Q: What does CAM-B3LYP give for orthorhombic Zn4SSe3 in Pmc21 (remark: doubtful: it includes the strain energy of another functional's geometry)?
A: The energy relative to the Pmn21 order is 0.746 meV/atom.